Ag2PdF8 in C2/m was studied in r²SCAN shifted to the HSE06 gap, where its theoretical optical absorption onset relative to Eg equals 0.34 eV, its direct absorption onset at α = 10 μm⁻¹ equals 2.49 eV, its coefficient of direct absorption for 589 nm light equals 0.00 per μm and its ideal solar cell efficiency for a 0.5 μm thick absorber with direct absorption only equals 11.5 %.
InGaN2 in Pmc2_1 was studied in r²SCAN shifted to the HSE06 gap, where its theoretical optical absorption onset relative to Eg equals 0.09 eV, its direct absorption onset at α = 10 μm⁻¹ equals 2.80 eV, its coefficient of direct absorption for 589 nm light equals 6.2 per μm and its ideal solar cell efficiency for a 0.5 μm thick absorber with direct absorption only equals 28.1 %.